Formula & Symmetry & Case & Functional & Result \\
\hline
hexagonal Ni$_4$SiO$_7$ & P6$_3$ & double counting: following, bands: r2scan, kelvin: 600, wavelength: 633 & r2SCAN+DMFT at 600 K with no U on the anions, paramagnetic, at long wavelengths & DMFT refractive index n in the long-wavelength limit 2.49 \\
hexagonal Lu$_2$Co$_{12}$P$_7$ & P$\bar{6}$ & - & DFT-r2SCAN & heat of formation -0.73 eV per atom \\